Calculated properties

crystal & space group & system & theory & d_max from Al to its first coordination shell [Å] & strain along the (100) plane normal [%] \\
\hline
GaAlN₂ & Cm, No. 8 & +0.75% biaxial strain in the (100) plane & r2SCAN & 1.910 & -0.376 \\